Computed values

r²SCANh gives As substituting for P in Na2ThP2 in P-3m1 (1 in 18) a calculated widest gap near the Fermi level of 2.171 eV and a calculated gap between filled and empty levels of 2.171 eV. HSE06 predicts that tetragonal zircon BiVO4 has a calculated widest gap near the Fermi level of 3.698 eV and a calculated gap between filled and empty levels of 3.698 eV. r²SCAN+rVV10 predicts that a neutral O interstitial in MgZn6O7 in Imm2 (28-atom cell) has a calculated widest gap near the Fermi level of 1.554 eV and a calculated gap between filled and empty levels of 1.554 eV. HSE06 gives a Ge_Si center in O2 Si1 in Pnnm (1 in 16) a calculated widest gap near the Fermi level of 7.201 eV and a calculated gap between filled and empty levels of 7.201 eV. Measurements on undoped O2 Si1 (amorphous, fused silica) find a band gap of 9.0 eV (298 K). HSE06 predicts that S substituting for F (site 2 of 4) in BaBr2F8 in I-4 (1 in 32) (remark: doubtful) has a calculated widest gap near the Fermi level of 2.530 eV. RS-DDH predicts that ordered GaP0.875As0.125 in P1 has a calculated widest gap near the Fermi level of 2.086 eV and a calculated gap between filled and empty levels of 2.086 eV. PBE0 predicts that Sb substituting for Se in MgZn2SSe2 in I-4m2 (1 in 10) has a calculated widest gap near the Fermi level of 1.957 eV, a calculated gap between filled and empty levels of 1.957 eV, a net spin moment of the cell of 1 μB and a largest spin moment on one atom of 0.306 μB.